## NbF5 (Pnma)
r²SCAN+rVV10 results
theoretical min. direct gap: 5.65 eV

## CaY (P-3m1)
DFT (r2SCAN) results
real part of the relative permittivity at 633 nm: -5.9
imaginary permittivity ε″ at 633 nm: 15

## ordered HgSn<sub>0.5</sub>Si<sub>0.5</sub>P<sub>2</sub> (I-4), temperature: 300, mass of: Hg, mass: 24.3
Boltzmann equation in r²SCAN, with Hg's mass set to 24.3 results
average lattice thermal conductivity at 300 K (BTE, r2SCAN) with the atomic mass of one element changed: 7.09 W/mK
r2SCAN Boltzmann-transport lattice thermal conductivity κ<sub>l</sub> along the best-conducting direction at 300 K after mass substitution on one element: 7.23 W/mK
lattice thermal conductivity along the least conductive direction at 300 K (BTE, r2SCAN, one element's atomic mass modified): 6.80 W/mK
lattice thermal conductivity anisotropy κ<sub>max</sub>/κ<sub>min</sub> at 300 K with one element's mass changed (BTE, r2SCAN): 1.06
isotopically pure average lattice thermal conductivity at 300 K (r2SCAN, BTE, one element's mass changed): 7.17 W/mK
mean fractional linewidth ⟨Γ/ω⟩ at T = 300 K from the phonon BTE (r2SCAN, one element assigned a different mass): 2.21 %

## BaYPt<sub>4</sub> (F-43m)
DFT (r2SCAN) results
ΔH<sub>f</sub>: -0.92 eV per atom

## amorphous TiO<sub>2</sub>, Zn replacing Ti
hybrid DFT (HSE06) results
remark: this method missed its lab check; a learned potential made the glass
σ of the vertical level E − E<sub>V</sub> over sites, q = -1 → -2: 0.37 eV
σ of the vertical level E − E<sub>V</sub> over sites, q = -2 → -1: 0.13 eV

## Zr<sub>4</sub>Mo<sub>3</sub> (P6/mmm)
DFT (r2SCAN) results
ρλ along the worst axis: 12.6 ×10⁻¹⁶ Ω m²

## NbCoRhZn (F-43m)
DFT (r2SCAN) results
stiffness coefficient c<sub>11</sub>: 254 GPa
stiffness coefficient c<sub>12</sub>: 174 GPa
stiffness coefficient c<sub>44</sub>: 107 GPa

## Sr<sub>3</sub>Ag<sub>4</sub>Au<sub>2</sub> (C2/m)
DFT (r2SCAN) results
4d-projected electron count per Ag site in the occupied bands: 9.9
E<sub>F</sub>-referenced center of mass of the occupied Ag 4d partial DOS: -4.95 eV
5d-projected electron count per Au site in the occupied bands: 9.9
E<sub>F</sub>-referenced center of mass of the occupied Au 5d partial DOS: -4.50 eV

## Li(NH<sub>3</sub>)B<sub>3</sub>H<sub>8</sub> (Cc)
r²SCAN+rVV10 results
vibrational free energy at 50 K: 216 meV atom⁻¹
vibrational free energy at 100 K: 215 meV atom⁻¹
vibrational free energy at 200 K: 209 meV atom⁻¹
vibrational free energy at 298 K: 199 meV atom⁻¹
vibrational free energy at 600 K: 151 meV atom⁻¹
vibrational free energy at 1000 K: 51 meV atom⁻¹

## hexagonal GaN(11-20) deposited on trigonal SrSb<sub>2</sub>O<sub>6</sub>(10-12)
r²SCAN+rVV10 results
work of separation W<sub>sep</sub>: 1.52 J/m²
shortest interatomic distance across the interface: 1.97 Å
dipole potential step across the interface: 0.599 eV

## Ca4ZnO5 (R-3m)
HSEsol results
net magnetic moment μ: 0.00 μB/atom

## Mg3Pd3In (R-3m)
PET-OMat-S (machine-learned potential) results
Hill-averaged shear modulus G<sub>H</sub>: 27.82 GPa
Hill-averaged Young's modulus: 74.86 GPa
elastic constant C<sub>11</sub>: 136.2 GPa
elastic constant C<sub>12</sub>: 65.12 GPa
elastic constant C<sub>13</sub>: 49.79 GPa
elastic constant C<sub>33</sub>: 127.1 GPa